DFT results

formula  symmetry  method  ωp [eV]  square root of the mean-square Fermi velocity [×10⁵ m/s]  ρλ [×10⁻¹⁶ Ω m²]  lowest plasma frequency ωp [eV]  ωp,max [eV]  ρ0λ along the best axis [×10⁻¹⁶ Ω m²]
rhombohedral InAu₂Ge  No. 166  r2SCAN  8.96  12.7  8.01  8.28  9.28  7.52
orthorhombic Sn₂Ni₂Ca₃  No. 57  r2SCAN  1.79  2.50  42.7  0.93  2.58  23.1
TiNb4Mo3  Pmmm  r2SCAN  5.94  4.93  7.61  4.85  6.98  5.42
tetragonal Ga₄PdIr₃  No. 123  r2SCAN  4.96  5.74  12.8  4.45  5.19  11.6
rhombohedral RuMn₂N  No. 160  r2SCAN  3.35  2.91  13.8  2.93  3.54  12.8
orthorhombic Ga₂AgCu₂  No. 65  r2SCAN  7.26  11.0  10.8  6.24  8.43  8.60
YNi2Ge3  I4/mmm  r2SCAN  4.26  4.80  13.8  3.53  4.58  11.8
Sc3Ag4Ge2Si2  Immm  r2SCAN  2.85  4.77  32.4  1.93  3.54  23.9
monoclinic In₃Ta₄Y₂C₃  No. 15  r2SCAN  2.29  3.01  30.1  1.64  2.72  22.0
rhombohedral AlNiSi  No. 166  r2SCAN  6.55  8.82  10.5  5.95  6.83  9.72
KU2Se6  Immm  r2SCAN+rVV10  3.61  11.0  42.9  0.15  6.26  14.3
hexagonal Al₃Au₂CuHf₃  No. 189  r2SCAN  2.01  2.77  37.5  1.96  2.10  35.5